Cu4Sn (R-3m); HSE; volume of the conventional unit cell (hexagonal axes) 227.3 Å³; number of atoms in the cell 15; volume per atom 15.15 Å³
La6ZnSi2 (Immm); revTPSS; volume of the conventional unit cell 1049 Å³; number of atoms in the cell 36; volume per atom 29.15 Å³
4H-SiC; r²SCAN; volume of the conventional unit cell (Z = 4) 82.56 Å³
intermetallic TiSn (I4/mmm, tetragonal); SG4; volume of the conventional unit cell (Z = 4) 168.1 Å³; volume per atom 21.01 Å³
aluminum bismuth arsenide (Al2BiAs) (P-4m2, tetragonal); r2SCAN+rVV10; volume of the conventional unit cell (Z = 1) 107.8 Å³
intermetallic CuAl (Pm-3m, cubic); DFT-LDA; volume of the conventional unit cell 25.09 Å³; number of formula units Z 1
intermetallic Ba5Sr3Ca2Zn2 (Imm2, orthorhombic); r2SCAN+SOC; volume of the conventional unit cell (24 atoms) 1160 Å³
CsCl-type AuZn; WC; volume of the conventional unit cell (Z = 1) 30.96 Å³
PTeI (P6_3mc, hexagonal); vdW-DF3-opt2; volume of the conventional unit cell 176.0 Å³; number of atoms in the cell 6; volume per atom 29.34 Å³
lanthanum copper manganese germanide (La2CuMn3Ge4) (P-4m2, tetragonal); GGA-PBE; volume of the conventional unit cell 189.6 Å³; number of formula units Z 1
B1 CdSe; vdW-DF-cx; volume of the conventional unit cell 182.2 Å³; number of atoms in the cell 8
intermetallic YPdNiIn (F-43m, cubic); r²SCAN; volume of the conventional unit cell 290.1 Å³; number of atoms in the cell 16; volume per atom 18.13 Å³
BaTaNO2 (P4mm, tetragonal); HSE; volume of the conventional unit cell (Z = 1) 70.90 Å³
Pt2NCl (P-4m2, tetragonal); PET-OMat-S (machine-learned potential); volume of the conventional unit cell (Z = 1) 63.08 Å³; volume per atom 15.77 Å³
YNi2GeAs (Fmm2); DFT-LDA; volume of the conventional unit cell 299.8 Å³; number of formula units Z 4
Rb6C32Te9 (Pmm2, orthorhombic); r2SCAN+rVV10; volume of the conventional unit cell 966.8 Å³; number of formula units Z 1
Al4B2As5Sb (P3m1, trigonal); GGA-PBEsol; volume of the conventional unit cell 248.6 Å³; number of atoms in the cell 12
intermetallic Be2Hf (P6/mmm, hexagonal); GGA-PBEsol; volume of the conventional unit cell 38.49 Å³; number of atoms in the cell 3
intermetallic TiMoCo4 (F-43m, cubic); AM05; volume of the conventional unit cell (Z = 4) 278.4 Å³
Ag2MnSiSe4 (Pmn2_1, orthorhombic); r²SCAN; volume of the conventional unit cell 396.5 Å³; number of atoms in the cell 16
Ba2ZrSi2O8 (P4bm); PET-MAD-S 1.6 (machine-learned potential); volume of the conventional unit cell (26 atoms) 398.3 Å³; volume per atom 15.32 Å³
B1 CdO; r2SCAN+rVV10; volume of the conventional unit cell (Z = 4) 104.4 Å³; volume per atom 13.04 Å³
Sc3Pd2PtSn3 (P-6); PET-OMAD-S (machine-learned potential); volume of the conventional unit cell (Z = 1) 170.5 Å³
tetragonal PbTiO3 (P4mm, tetragonal); DFT-LDA (remark: doubtful: it relaxed to a cell whose proportions differ from the given one's by over 8%); volume of the conventional unit cell (Z = 1) 59.75 Å³
zirconium gold tin carbide (Zr4AuSnC2) (P-6m2, hexagonal); BEEF-vdW; volume of the conventional unit cell (8 atoms) 142.1 Å³
ordered AlSb0.75As0.25 (R-3m, rhombohedral); HSEsol; volume of the conventional unit cell (hexagonal axes) 514.5 Å³; number of atoms in the cell 24; volume per atom 21.44 Å³
intermetallic K4MgZnSn2 (Pmma, orthorhombic); r²SCAN; volume of the conventional unit cell 563.4 Å³; number of formula units Z 2
TiSn2SSe5 (P3m1, trigonal); rVV10; volume of the conventional unit cell (Z = 1) 225.5 Å³
beryllium mercury telluride (Be3HgTe4) (P-43m, cubic); HSE; volume of the conventional unit cell (Z = 1) 202.6 Å³
ordered In0.5Ga0.5Te (I4/mcm, tetragonal); GGA-PBEsol; volume of the conventional unit cell (16 atoms) 455.4 Å³
tungsten oxide (WO3) (R-3c, rhombohedral); PET-OMat-S (machine-learned potential); volume of the conventional unit cell (hexagonal axes, 24 atoms) 343.1 Å³; volume per atom 14.30 Å³
cesium indium fluoride (Cs3InF6) (Fm-3m, cubic); WC; volume of the conventional unit cell (40 atoms) 903.7 Å³; volume per atom 22.59 Å³